Computed values

Formula  Symmetry  Case  Functional  Lowest optical phonon frequency at Γ (imaginary shown as negative) [cm-1]
B1 PbS  -  +4.5% shear deformation between [110] and [001]  rev-vdW-DF2  22.23
CuAg2In  I4/mmm  -  DFT-HSE06  80.34